Simulation summary

With DFT-PBEsol, we obtain for the (010) surface plane of Pt3Cu2In (No. 65) (18.1 Å film) an E_vac − EF of 4.86 eV.

Calculations on a film of TiW(110) [bcc (110)] on SrPd2(110) with r2SCAN+rVV10 yield an ideal work of separation (W_sep) of 3.42 J/m2, a shortest nearest-neighbour distance across the interface of 2.38 Å and a Φ(TiW) − Φ(SrPd2) of 0.777 eV.

With DFT-PBEsol, we obtain for Fe2Co3Ga (No. 164) a largest atom-resolved magnetic moment of 2.77 Bohr magnetons, a saturation magnetisation μ_0M_s of 1.68 T, a spin polarization ratio at the Fermi energy (absolute value) of 11 % and an E(lowest non-FM order) − E(FM) of 85 meV per magnetic atom.

Calculations on ordered Ga0.75Al0.25P (No. 38) with DD-RSH-CAM yield a calculated electronic band gap of 2.30 eV.